Compound  Symmetry  Method  Result
SrBiF7  P21/m  r2SCAN meta-GGA  highest lattice vibrational frequency 574 cm-1; frequency of the highest longitudinal optical (LO) mode at the Γ point 574 cm-1; centroid of the phonon DOS 260 cm-1; Debye temperature from the mean phonon frequency 498 K; widest phononic band gap 66 cm-1; ZPE 48.3 meV per atom
V$_3$CrSe$_6$  #2  r2SCAN meta-GGA  DOS at E$_F$ 0.24 per eV per atom